{"compound": "antifluorite Na2Se", "method": "HSE06+D3", "conventional cell volume [Å³]": 289.6, "number of atoms in the cell": 12}
{"compound": "C8H7BrO2Ru", "space_group": "#2", "method": "r2SCAN+rVV10", "unit cell volume [Å³]": 442.4, "number of formula units Z": 2}
{"compound": "ZrI4", "space_group": "#10", "method": "GGA-PBE", "unit cell volume [Å³]": 236.6, "number of formula units Z": 1, "volume per atom [Å³]": 47.33}
{"compound": "ordered Mg0.25Hg0.75S0.75Se0.25", "space_group": "#160", "method": "PET-MAD-S 1.6 (machine-learned potential)", "unit cell volume (hexagonal axes) [Å³]": 626.9, "number of atoms in the cell": 24}
{"compound": "FeCo", "space_group": "#166", "method": "GGA-PBEsol", "cell volume V (hexagonal axes) [Å³]": 65.64, "number of atoms in the cell": 6}
{"compound": "Ca4Zr3O10", "space_group": "I4/mmm", "method": "GGA-PBEsol", "volume of the conventional unit cell [Å³]": 472.0, "number of atoms in the cell": 34, "volume per atom [Å³]": 13.88}
{"compound": "Cu3WLi3P4", "space_group": "#215", "method": "r2SCAN+rVV10", "unit-cell volume [Å³]": 177.5, "number of atoms in the cell": 11}
{"compound": "La4H8BrCl3", "space_group": "#6", "method": "r2SCAN+D3(BJ)", "unit cell volume (16 atoms) [Å³]": 281.1}
{"compound": "AuReO4", "space_group": "I41/a", "method": "SevenNet-l3i5 (machine-learned potential)", "cell volume V (Z = 4) [Å³]": 365.8}
{"compound": "Ga2S2Se", "space_group": "#109", "method": "WC", "cell volume [Å³]": 495.0, "number of formula units Z": 4}
{"compound": "SnIn8Mg5", "space_group": "#82", "method": "r²SCAN", "conventional cell volume (Z = 2) [Å³]": 709.8}
{"compound": "IrMnSi", "space_group": "#62", "method": "r²SCAN", "unit cell volume [Å³]": 170.6, "number of atoms in the cell": 12}